{"compound": "Cd₂AsCl", "space_group": "R3m, #160", "method": "DFT (PBEsol)", "conventional cell volume (hexagonal axes) [Å³]": 345.4, "number of formula units Z": 3}